compound  symmetry  method  S_vib at 50 K [J/(mol K)]  S_vib at 100 K [J/(mol K)]  S_vib at 200 K [J/(mol K)]  S_vib at 298 K [J/(mol K)]  S_vib at 600 K [J/(mol K)]  S_vib at 1000 K [J/(mol K)]  observed
melanothallite (Cu2OCl2)  -  r2SCAN meta-GGA  16.5  48.0  103.5  144.5  225.5  287.5  standard entropy = 154.3 J/(mol K) (298 K)
monoclinic barium silver bismuth selenide BaAgBiSe3  P2_1/m  r2SCAN+rVV10  52.8  125.4  219.0  276.6  380.4  456.6  -
tetragonal lanthanum palladium silicide LaPd2Si2  I4/mmm  r2SCAN meta-GGA  19.0  59.5  124.5  169.0  253.0  316.0  -
orthorhombic MnSbSe2Br  Pnma  r2SCAN+rVV10  33.0  86.0  160.0  207.5  293.0  356.5  -
TbAsSe  Pnma  r2SCAN meta-GGA  11.7  40.2  83.7  111.9  163.2  201.3  -
orthorhombic calcium titanium oxide Ca2TiO4  Fddd  r2SCAN meta-GGA  7.0  31.5  91.0  140.0  245.7  330.4  -
cubic Mg(NO3)2  Pa-3  r2SCAN meta-GGA  12.6  45.9  108.9  158.4  269.1  369.0  standard entropy = 164 J/(mol K) (298 K)
orthorhombic barium strontium silicide BaSrSi  Pnma  r2SCAN meta-GGA  25.2  58.8  104.1  132.6  183.9  222.0  -